V4ZnGeC2 (space group P-6m2) by PBEsol+DMFT -> electronic heat capacity coefficient γ 13.440 mJ/(mol K²)